Computed values

At the r2SCAN+U+rVV10 level, TlCrBr₂F (No. 123) shows a distance to the convex hull of 10 meV/atom, a density of states at the Fermi level of 0.08 per eV per atom, an unenhanced Sommerfeld coefficient γ of 1.00 mJ/(mol K²), a density of 6.16 g cm⁻³ and a ΔHf (incl. SOC) of -1.441 eV/atom.